Computed values

compound	symmetry	theory	result
triclinic Y₃BiO₇	P-1	r²SCAN	unit-cell volume 304.5 Å³; number of formula units Z 2
orthorhombic In₃PAsSb	Imm2	SevenNet-0 (machine-learned potential)	conventional cell volume 367.1 Å³; number of atoms in the cell 12
Sn5W8O22	P63/m	r2SCAN+U	volume of the conventional unit cell (Z = 2) 966.7 Å³
tetragonal KNaCeBr₆	P4₂nm	r2SCAN+rVV10	unit-cell volume 652.0 Å³; number of atoms in the cell 18
monoclinic LiCa₂NpO₆	P2₁/c	r²SCAN	volume of the conventional unit cell (20 atoms) 256.2 Å³
orthorhombic Ti₃AlN	Cmcm	BEEF-vdW	volume of the conventional unit cell (Z = 4) 279.5 Å³
hexagonal Au₂PdSn	P-6m2	GGA-PBEsol	cell volume V (Z = 1) 80.98 Å³
cubic lead zirconate	Pm-3m	PET-OMAD-S (machine-learned potential)	unit cell volume (5 atoms) 70.94 Å³; volume per atom 14.19 Å³